Calculated properties

r2SCAN+rVV10 predicts that K2LaUS4 (P2/m) has a sizes of spin moments (with spin-orbit coupling, U) of 2.42 μB and a net spin moment (with spin-orbit coupling) of 2.88 μB per formula unit.